First-principles data

Crystal  Functional  Interfacial energy σ [J/m2]
PdGe on diamond(111)  r²SCAN  3.81
diamond (100)/RhO₂ interface  r²SCAN  2.06
4H-SiC (0001)/AuGa interface  r²SCAN  1.56
ZnS (001)/Be interface  r²SCAN  1.35
AlSb (001)/Ti₅Ge₃ interface  r²SCAN  1.10
InAlAs₂ (110)/MoNi₄ interface  r²SCAN  0.85
InGaAs₂ (001)/TiGe₂ interface  r²SCAN  0.92
Mo3Si on GaP(110)  r²SCAN  1.19
AlGaN₂ (101̄0)/Ta₅B₆ interface  r²SCAN  2.42
AuCu on BP(110)  r²SCAN  1.80
Si (100)/HfSi interface, with interfacial Ga  r²SCAN  1.73
c-BN (110)/HfN interface  r²SCAN  3.68